Computed values

r²SCAN+rVV10 run on tetragonal Mo₃Sb₅Te₂ (I4/mmm), (211) slab finished: work function φ = 4.63 eV